We ran DFT-r2SCAN on HfBa3F10 [Cmcm] (at a temperature of 300 K) and found that its lattice thermal conductivity is 0.91 W/(m·K), its monoisotopic lattice thermal conductivity is 0.91 W/(m·K), its κph with boundary scattering for 100 nm grains is 0.86 W/(m·K), its phonon thermal diffusivity Dph is 0.39 mm²/s, its CV is 2.32 MJ/(m³ K) and its heat-capacity-weighted mean anharmonic linewidth relative to frequency (%) is 6.8.
When Nb2Ag2MgBaO8 [P-3] (lattice parameters set to BaMgAg2As2O8 values) is calculated with DFT-r2SCAN, the GH is 33.69 GPa, the E_Hill is 92.62 GPa, the C11 is 193.8 GPa, the C12 is 142.9 GPa and the C13 is 74.52 GPa.
We ran r2SCAN+U shifted to the HSE06 gap on V4O5F7 [P1] and found that its energy at which direct absorption first reaches 1 per micrometre is 2.99 eV, its computed absorption onset relative to the band gap is 0.08 eV, its energy at which direct absorption first reaches 10 per micrometre is 3.34 eV, its α at 589 nm (direct transitions only) is 0.00 per μm and its limiting efficiency of a 0.5-micrometre-thick solar cell based on the direct absorption spectrum is 4.2 %.
When CdRbCsCl4 [I4mm] is calculated with r2SCAN+rVV10, the energy above the ground-state hull is 14 meV atom⁻¹, the cohesive energy is 3.15 eV per atom and the density ρ is 3.52 g/cm^3.